First-principles data

hexagonal Ga3Ge2Nd3O10S3 [P-62c]; r2SCANh; unit cell volume (Z = 2) 641.3 Å³
orthorhombic As4Ca2CsRb3Sr2 [Fmm2]; r2SCAN; unit cell volume 1818 Å³; number of formula units Z 4
orthorhombic Cd4O14SbTa3 [Pmma]; r2SCAN; unit cell volume (44 atoms) 557.9 Å³; volume per atom 12.68 Å³
monoclinic AgFeMnO4 [P2/m]; r2SCAN+U; unit cell volume (7 atoms) 91.84 Å³; volume per atom 13.12 Å³
rhombohedral AuInO2 [R-3m]; r2SCAN; unit cell volume (hexagonal axes) 177.0 Å³; number of formula units Z 3
monoclinic CaS4Sc2Y [P2/m]; r2SCAN; unit cell volume (Z = 1) 157.0 Å³; volume per atom 19.62 Å³
tetragonal GaMg4Sn5 [P4/mmm]; PET-OMat-S (machine-learned potential); unit cell volume 241.0 Å³; number of formula units Z 1
hexagonal AlGaHf6 [P-6m2]; r2SCAN; unit cell volume 160.0 Å³; number of atoms in the cell 8
cubic CdInIrRh [F-43m]; HSE06; unit cell volume (Z = 4) 261.7 Å³
Cu2MnAl Heusler alloy [Fm-3m]; AM05; unit cell volume 199.5 Å³; number of atoms in the cell 16
monoclinic NiPS3 [C2/m]; vdW-DF2; unit cell volume (20 atoms) 415.2 Å³
orthorhombic CoGe3Hf3Pd2 [Amm2]; MACE-MPA-0 (machine-learned potential); unit cell volume (Z = 2) 293.9 Å³
trigonal Al2Ga3InN6 [P31m]; r2SCAN; unit cell volume 139.5 Å³; number of formula units Z 1; volume per atom 11.63 Å³
trigonal CSiSn6 [P3m1]; r2SCAN; unit cell volume 226.6 Å³; number of atoms in the cell 8
Zr3Ir2Al [Fd-3m]; r2SCAN; unit cell volume 1756 Å³; number of formula units Z 16
orthorhombic NbOTe [Cmmm]; SevenNet-0 (machine-learned potential); unit cell volume (12 atoms) 225.6 Å³